Compound & Space group & Theory & Result \\
\hline
MgIn3 & Pm-3m & DFT-PBEsol & cell volume V 94.95 Å³; number of atoms in the cell 4; volume per atom 23.74 Å³ \\
B2 RuAl & Pm-3m & PET-OMATPES (a learned potential that was trained on r2SCAN), at its own relaxed structure and not DFT's & unit cell volume 26.56 Å³; number of atoms in the cell 2; volume per atom 13.28 Å³ \\
AgSbO3 & R-3c & SevenNet-l3i5 (machine-learned potential) & cell volume (hexagonal axes) 371.4 Å³; number of atoms in the cell 30 \\
ZrCu8 & I4/mmm & DFT-r2SCAN & conventional cell volume 230.8 Å³; number of atoms in the cell 18 \\
Gd2HgPtAl8Ge4 & C2/m & DFT-r2SCAN & cell volume 642.2 Å³; number of formula units Z 2 \\
Ho3V4RhB2 & P4/mbm & DFT-PBE & volume of the conventional unit cell 339.2 Å³; number of formula units Z 2; volume per atom 16.96 Å³ \\
YNiAl2 & Cmcm & rev-vdW-DF2 & volume of the conventional unit cell (16 atoms) 282.6 Å³; volume per atom 17.66 Å³ \\
MgCePd & P-62m & PET-OMat-S (machine-learned potential) & cell volume V (Z = 3) 206.9 Å³; volume per atom 22.98 Å³ \\